Simulation summary

| Crystal | Space group | Method | Remark | Total spin moment [μB/formula unit] |
|---|---|---|---|---|
| MnCuFeGe3 | Imma, orthorhombic | LDA | another spin order may be lower | 1.84 |